At the r2SCAN+U level, LiCrMo2O8 (space group C2/m) shows a calculated smallest direct gap of 2.83 eV.

At the HSE06 hybrid DFT level, NaLi2Sb (space group F-43m) shows a calculated smallest direct gap of 1.99 eV.

At the r2SCAN meta-GGA level, LiMnSb (space group F-43m) shows a calculated smallest direct gap of 1.12 eV.

At the HSE06 hybrid DFT level, ZnSnS3 (space group R3m) shows a calculated smallest direct gap of 1.15 eV and a calculated E_gap with SO coupling of 0.57 eV.

According to r2SCAN meta-GGA, Sr3CoO5 (space group I4/mcm) has a calculated smallest direct gap of 0.86 eV.

According to HSE06 hybrid DFT, Pd3P2Se6S2 (space group P-3m1) has a calculated smallest direct gap of 2.19 eV.

At the r2SCAN meta-GGA level, Rb2BiBS4 (space group P21/m) shows a calculated smallest direct gap of 2.00 eV.

According to r2SCANh, RbLiLu2O4 (space group P-6m2) has a calculated smallest direct gap of 4.44 eV, a mass density of 6.94 g/cm^3 and a formation energy ΔE_cp relative to the most competing phases of 65 meV per atom.

At the HSE06 hybrid DFT level, Sr3SiI2 (space group Immm) shows a calculated smallest direct gap of 0.61 eV.

According to HSE06 hybrid DFT, Cs2Pt3Se4 (space group Fmmm) has a calculated smallest direct gap of 2.39 eV.

According to r2SCAN meta-GGA, TlCa2AsTe4 (space group P2_1/m) has a calculated smallest direct gap of 0.96 eV and a calculated E_gap with SO coupling of 0.74 eV.

At the r2SCAN+U level, MnWO4 (space group P2/c) shows a calculated smallest direct gap of 2.63 eV.

At the HSE06 hybrid DFT level, VSeS (space group P6_3mc) shows a calculated smallest direct gap of 0.92 eV.

According to HSE06 hybrid DFT, BaUO2F4 (space group P-1) has a calculated smallest direct gap of 4.99 eV.

According to r2SCANh, ThSn2O6 (space group C2/m) has a calculated smallest direct gap of 4.51 eV, a mass density of 7.27 g/cm^3 and a formation energy ΔE_cp relative to the most competing phases of 82 meV per atom.

According to HSE06 hybrid DFT, Y3Si2O8Cl (space group Pnma) has a calculated smallest direct gap of 6.47 eV.

According to HSE06 hybrid DFT, Sb2Te3 (space group P-3m1) has a calculated smallest direct gap of 0.60 eV.

According to HSE06 hybrid DFT, Ag2MgSnS4 (space group P-42m) has a calculated smallest direct gap of 1.60 eV.

At the HSE06 hybrid DFT level, ThTiN3 (space group Pbam) shows a calculated smallest direct gap of 1.26 eV.

At the HSE06 hybrid DFT level, Na2HfO3 (space group C2/c) shows a calculated smallest direct gap of 6.39 eV.

According to HSE06 hybrid DFT, Cs5S2Cl (space group Pna2_1) has a calculated smallest direct gap of 2.79 eV.

At the HSEsol level, Fr2HfCl6 (space group I4/mmm) shows a calculated smallest direct gap of 5.67 eV, a mass density of 3.35 g/cm^3 and a formation energy ΔE_cp relative to the most competing phases of 73 meV per atom.

According to r2SCAN+U, LiCoAlF6 (space group P42nm) has a calculated smallest direct gap of 4.09 eV.

At the HSE06 hybrid DFT level, CsCu3O2 (space group P-3m1) shows a calculated smallest direct gap of 3.00 eV.